Computed values

AsSb3S3Te3 [Pm] by evGW0@r2SCAN → computed band-gap energy 0.38 eV
BaSiF6 [R-3m], (11-20) surface, d_slab = 14.4 Å by PET-MAD-S 1.6 (machine-learned potential) → E_surf 0.34 J/m2